r2SCAN+D3(BJ)-ATM predicts that C7H4F2Se (#11) has a conventional cell volume (28 atoms) of 380.2 Å³ and a volume per atom of 13.58 Å³.